First-principles data

Compound & Space group & System & Functional & Result \\
\hline
Pd$_{3}$P$_{2}$S$_{8}$ & #164 & - & r²SCAN+rVV10 & average volume of palladium atoms by Bader partitioning 18.0 Å^3; average volume of phosphorus atoms by Bader partitioning 10.3 Å^3; average volume of sulfur atoms by Bader partitioning 26.7 Å^3 \\
ErAgSn & #186 & 119Sn Mössbauer parameters & DFT-r2SCAN & δ(Sn) relative to CaSnO$_{3}$ or SnO$_{2}$ 1.67 mm/s; quadrupole splitting (QS) at the Sn site -0.47 mm/s; tin electric field gradient (V$_{zz}$) 5.72 ×10²¹ V/m²; tin electric field gradient (EFG) asymmetry parameter 0.00 \\
MgHgS$_{2}$ & #26 & - & DFT-r2SCAN & first-neighbor distance r(Mg–S) 2.45 Å; first-neighbor distance r(Hg–S) 2.57 Å \\
NaAg2Br3 & I4/mmm & - & DFT-HSE06 & calculated smallest direct band-gap energy E$_{g}$,dir 4.08 eV; bandgap calculated with spin–orbit coupling (SOC) 2.42 eV \\
Nb$_{3}$SeI$_{4}$Br$_{3}$ & #156 & - & r²SCAN+rVV10 shifted to the HSE06 gap & long-wavelength refractive index 2.81; high-frequency dielectric constant 7.92; 589 nm refractive index 3.20; birefringence Δn at long wavelengths 0.422; double refraction for 589 nm light 0.337; E$_{onset}$ (direct absorption, α = 1/μm) 1.49 eV \\
layered LiNbO$_{2}$ & - & - & r²SCAN+SOC & r2SCAN+SOC band gap 1.79 eV \\
SrCoSn$_{2}$ & #63 & - & DFT-r2SCAN & resistivity–mean free path product along the worst axis 85.9 ×10⁻¹⁶ Ω m² \\
Ba$_{3}$As$_{2}$S$_{8}$ & #164 & - & r²SCAN+rVV10 & ΔE$_{hull}$ 16 meV atom⁻¹; cohesive energy of the solid 4.19 eV atom⁻¹; mass per unit volume 3.95 g/cc \\
Fe$_{2}$Pd$_{3}$Cu & #123 & - & DFT-r2SCAN & first-neighbor distance r(Pd–Cu) 2.63 Å; first-neighbor distance r(Fe–Pd) 2.64 Å \\
ilmenite-type ZnGeO3 & R-3 & - & DFT-HSE06 & calculated smallest direct band-gap energy E$_{g}$,dir 4.68 eV \\
CrNi$_{6}$In & #123 & - & DFT-r2SCAN & resistivity–mean free path product along the worst axis 17.3 ×10⁻¹⁶ Ω m²; current spin polarisation P -1 % \\
MgP$_{2}$O$_{6}$ & #15 & carbon substitutional on oxygen, 8f (0.08, 0.11, 0.15) & r²SCAN with HSE06 band edges & unpaired-spin count for q = +2 0.00; unpaired-spin count for q = +1 1; unpaired-spin count for q = 0 2; unpaired-spin count for q = -1 1; unpaired-spin count for q = -2 0.00 \\
Al$_{2}$BAs$_{3}$ & #119 & under 8 GPa pressure & DFT-HSE06 & calculated E$_{g}$^dir 1.635 eV \\
Ti$_{4}$Pt$_{2}$In$_{5}$ & #10 & - & DFT-r2SCAN & magnetic moment per atom 0.00 μ_B/atom \\
LaTiAsO2 & Cmcm & - & HSE06+SOC & undoped electrical conductivity over relaxation time along the c axis at 300 K 2.6 ×10¹⁸ per Ω m s; undoped electrical conductivity over relaxation time along the c axis at 600 K 9.4 ×10¹⁸ per Ω m s; undoped electrical conductivity over relaxation time along the c axis at 900 K 18 ×10¹⁸ per Ω m s \\
SrGa2Si2O8 & C2/c & at 300 K & DFT-r2SCAN & 50% quantile of the κ$_{L}$-weighted phonon frequency distribution for a 100 nm grain size 52 1/cm; 90% quantile of the κ$_{L}$-weighted phonon frequency distribution for a 100 nm grain size 212 1/cm \\
Ti2GaC & R3m & - & DFT-r2SCAN & shear modulus μ 112 GPa; Young's modulus 269 GPa; ν 0.20; mass per unit volume 5.40 g/cc; modulus of hydrostatic compression 148 GPa; A$_{U}$ 0.07 \\
Mg$_{3}$Ir$_{5}$B$_{2}$ & #127 & - & DFT-r2SCAN & boron electric field gradient (V$_{zz}$) 0.42 ×10²¹ V/m²; B quadrupolar coupling constant C$_{Q}$ (absolute value) 0.414 MHz; highest NQR transition frequency for B 0.207 MHz \\
Rb$_{2}$MnGeI$_{6}$ & #1 & - & r²SCAN+U+rVV10 & average volume of rubidium atoms by Bader partitioning 31.6 Å^3; average volume of manganese atoms by Bader partitioning 16.1 Å^3; average volume of germanium atoms by Bader partitioning 21.0 Å^3; average volume of iodine atoms by Bader partitioning 53.2 Å^3 \\
Sc2MoAl3 & R-3m & - & DFT-r2SCAN & magnetic moment per atom 0.00 μ_B/atom \\
Mg$_{2}$RhGeSi & #12 & - & DFT-r2SCAN & shear modulus μ 45.7 GPa; Young's modulus 118 GPa; ν 0.30; mass per unit volume 4.91 g/cc; modulus of hydrostatic compression 95.8 GPa; A$_{U}$ 0.43 \\
KAlSb$_{4}$ & #62 & - & r²SCAN+rVV10 & potassium electric field gradient (V$_{zz}$) 0.30 ×10²¹ V/m²; potassium electric field gradient (EFG) asymmetry parameter 0.83; K quadrupolar coupling constant C$_{Q}$ (absolute value) 0.443 MHz; highest NQR transition frequency for K 0.246 MHz; aluminum electric field gradient (V$_{zz}$) 0.22 ×10²¹ V/m²; aluminum electric field gradient (EFG) asymmetry parameter 0.20 \\
pseudowollastonite-type SrSiO$_{3}$ & - & phosphorus substitutional on silicon, 4e site at (0, 0.83, 0.25), most favorable growth conditions for the defect & r²SCAN with HSE06 band edges & formation energy ΔE$_{f}$ with the Fermi level at the center of the bandgap 0.17 eV \\
K3ErSb2O6 & P-3m1 & - & DFT-r2SCAN & average volume of potassium atoms by Bader partitioning 19.2 Å^3; average volume of erbium atoms by Bader partitioning 12.6 Å^3; average volume of antimony atoms by Bader partitioning 26.1 Å^3; average volume of oxygen atoms by Bader partitioning 16.5 Å^3 \\